DFT results

Si6Sn3Ge2C (P3) by PET-MAD-S 1.6 (machine-learned potential) -> cell volume 258.9 Å³, number of atoms in the cell 12, volume per atom 21.58 Å³